DFT results

Co2Pt (space group Pnma) was studied in PBEsol+DMFT, where its linear specific heat coefficient γ equals 50.49 mJ/(mol K²).